Computed values

Crystal & Symmetry & Case & Method & Remark & Result \\
\hline
ZnSeO3 & Pnma & As on Se's site & r2SCAN+rVV10, against HSE06's band edges & - & energy of the defect's acceptor level (E$_{VBM}$ = 0) 2.15 eV; deepest defect level measured from the nearest band edge 2.15 eV \\
Li8TaNb7O24 & R3 & Hf on Nb's site & r2SCAN, against HSE06's band edges & - & energy of the defect's acceptor level (E$_{VBM}$ = 0) 1.06 eV; deepest defect level measured from the nearest band edge 1.06 eV; defect luminescence band maximum 2.67 eV; classical capture barrier 1.37 eV \\
α-Y2Si2O7 & P-1 & Ba on Y's site & r2SCAN, against HSE06's band edges & - & energy of the defect's acceptor level (E$_{VBM}$ = 0) 1.45 eV; deepest defect level measured from the nearest band edge 1.45 eV \\
SnHgCuAgTe$_{4}$ & I$\bar{4}$ & F at an interstitial site & a hydrogen-like model (on r2SCAN's band mass) & a hydrogen-like estimate & energy of the defect's acceptor level (E$_{VBM}$ = 0) 0.05 eV; deepest defect level measured from the nearest band edge 0.05 eV \\
pyrite-type GeN$_{2}$ & Pa$\bar{3}$ & Ti incorporated on the Ge sublattice & r2SCAN, against HSE06's band edges & - & energy of the defect's acceptor level (E$_{VBM}$ = 0) 2.06 eV; deepest defect level measured from the nearest band edge 1.80 eV \\
4H-gallium selenide & - & Pd incorporated on the Ga sublattice & r2SCAN+rVV10, against HSE06's band edges & - & energy of the defect's acceptor level (E$_{VBM}$ = 0) 0.35 eV; deepest defect level measured from the nearest band edge 0.49 eV \\